Simulation summary

GeSi2O6 (#5) by GGA-PBE -> unit cell volume (18 atoms) 245.3 Å³, volume per atom 13.63 Å³
ScCuS2 (#156) by rev-vdW-DF2 -> volume of the unit cell 72.50 Å³, number of formula units Z 1, volume per atom 18.13 Å³
Rb3LaIrO6 (R-3c) by r2SCAN meta-GGA -> volume of the unit cell (hexagonal axes, Z = 6) 1231 Å³
TaFe2B2 (#139) by r2SCAN meta-GGA -> volume of the conventional unit cell 99.80 Å³, number of atoms in the cell 10, volume per atom 9.980 Å³
Mg2Ru3O8 (#12) by HSE06 hybrid DFT -> cell volume V 281.3 Å³, number of atoms in the cell 26
BaPtSn2Si (#107) by MS1 -> volume of the conventional unit cell 241.2 Å³, number of atoms in the cell 10, volume per atom 24.12 Å³
Zr5MnSb2 (#140) by GGA-PBEsol -> unit cell volume (Z = 4) 658.7 Å³
Ru3In2Sb5 (I4/mmm) by r²SCAN+rVV10 -> volume of the unit cell (40 atoms) 826.0 Å³, volume per atom 20.65 Å³
Ga4Al2N4SbP (#8) by PET-OMat-S (machine-learned potential) -> volume of the unit cell (Z = 2) 359.4 Å³, volume per atom 14.98 Å³
CsIrTe2 (#166) by r²SCAN+rVV10 -> unit cell volume (hexagonal axes, 12 atoms) 364.1 Å³
LaB12 (#225) by r2SCAN meta-GGA -> unit-cell volume (52 atoms) 444.1 Å³
ordered Hg0.5Zn0.5Se0.5Te0.5 (#156) by PET-OMat-S (machine-learned potential) -> cell volume V 361.2 Å³, number of atoms in the cell 12
HfSiC2 (#186) by GGA-PBEsol -> cell volume (8 atoms) 103.8 Å³
CsCuSe (#194) by PET-MAD-S 1.6 (machine-learned potential) -> conventional cell volume (6 atoms) 171.4 Å³
LaBiScAlO6 (#82) by GGA-PBEsol -> volume of the conventional unit cell (Z = 2) 235.8 Å³, volume per atom 11.79 Å³
GaScO3 (Cm) by GGA-PBEsol -> volume of the unit cell 222.8 Å³, number of atoms in the cell 20